Calculated properties

Te₂Se (space group P6₃mc) was studied in r²SCAN+rVV10, where its cell volume V equals 183.2 Å³ and its number of formula units Z equals 2.
BaAgTeF (space group P4/nmm) was studied in r²SCAN+rVV10, where its cell volume V (Z = 2) equals 195.8 Å³ and its volume per atom equals 24.47 Å³.
Within r²SCAN+rVV10, CdIn₂GeAs₄ (space group I4̄) is found to have a cell volume V of 424.5 Å³ and a number of atoms in the cell of 16.
Within r²SCAN+rVV10, Sr2Al4PoTe7 (space group C2) is found to have a cell volume V (28 atoms) of 936.0 Å³.
Within PBEsol, WMoSiGe3 (space group Amm2) is found to have a cell volume V (12 atoms) of 173.8 Å³.
Within r²SCAN, Fe₃B₂ (space group P4/mbm) is found to have a cell volume V (Z = 2) of 88.20 Å³.
CoO (space group P6₃/mmc) was studied in r²SCAN+U, where its cell volume V (4 atoms) equals 38.88 Å³.
LiCuRu₄O₈ (space group F4̄3m) was studied in r²SCAN, where its cell volume V equals 601.4 Å³ and its number of formula units Z equals 4.
Sc₂AgAu₄Al (space group R3̄m) was studied in r²SCAN, where its cell volume V (hexagonal axes) equals 427.7 Å³ and its number of formula units Z equals 3.
NbMnPd14 (space group P4/mmm) was studied in r²SCAN, where its cell volume V (16 atoms) equals 240.2 Å³.
Na₂ZnGe₂Se₆ (space group I4/mcm) was studied in OFR2, where its cell volume V equals 1115 Å³ and its number of atoms in the cell equals 44.
GdYCuO₄ (space group Cmcm) was studied in r²SCAN, where its cell volume V (Z = 4) equals 350.6 Å³.